Calculations on SSe₂TeW₂ [#8] with vdW-DF-C09 (remark: doubtful: it includes the strain energy of another functional's geometry) yield an energy of mixing ΔE_mix (reference states: W₂S₃Te and W₂Se₃Te, both in space group Imm2) of 7.698 meV per atom.